First-principles data

formula & space group & theory & result \\
\hline
YSc$_2$HfP$_4$ & #10 & r2SCAN meta-GGA & bulk modulus K 110 GPa \\
o-trizirconium tetranitride & - & DD-r2SCANH with spin-orbit coupling & E$_g$^dir − E$_g$ (DD-r2SCANH) 0.03 eV \\